Crystal, Space group, Case, Theory, Result
CoNa2GeO4, Pmn2_1, temperature: 300 K, r2SCAN+U, phonon frequency at 50% of cumulative κ_lat (grain size 100 nm) 79 cm^-1; phonon frequency at 90% of cumulative κ_lat (grain size 100 nm) 184 cm^-1
Au6LaSr2, P6/mmm, -, r2SCAN meta-GGA, modulus of rigidity 17.4 GPa; Young's modulus of elasticity 48.2 GPa; Poisson ratio (ν) 0.38; ρ_calc 11.1 g/cm3; bulk modulus B 59.7 GPa; elastic anisotropy (universal index) 1.5
La2Ru2In3, P-1, -, r2SCAN meta-GGA, elastic stiffness C44 40.5 GPa; elastic stiffness C55 60.6 GPa; elastic stiffness C66 26.6 GPa; elastic stiffness C14 0.2 GPa; elastic stiffness C15 2.4 GPa; elastic stiffness C16 14.2 GPa
GaIn5S8, I-4, 6 GPa, DFT (PBEsol), lowest optical phonon frequency at Γ (imaginary shown as negative) -67.01 cm^-1
GdFe0.5Ni0.5O3, Pnma, random solid solution, r2SCAN+U, E_f -2.62 eV atom⁻¹
Al4HfC4, P-3m1, "carbon 1s core state, reference: graphite, in space group 194", r2SCAN meta-GGA, XPS binding energy referenced to EF 281.24 eV; core-level binding energy shift -3.16 eV; initial-state component of the XPS chemical shift -2.32 eV; core-level shift due to final-state effects -0.84 eV
HgKCl3, C2/m, -, r2SCAN + SOC, SOC-induced valence-band spin splitting 0.00 meV; valence-band spin-splitting strength αv 0.00 eV Å; spin-orbit-induced spin splitting in the conduction band 0.00 meV; conduction-band spin-splitting coefficient α 0.00 eV Å
PdNb2Se2S4, C2/m, -, r2SCAN+rVV10, B/G 1.78; longitudinal speed of sound 3.81 km s⁻¹; vt 2.16 km s⁻¹; average sound velocity 2.40 km s⁻¹; Debye temperature θD 262 K; minimum phonon thermal conductivity 0.61 W/m-K